Simulation summary

* PtNi5 (space group Cmmm): PET-OMat-S (machine-learned potential) volume of the conventional unit cell (12 atoms) 140.0 Å³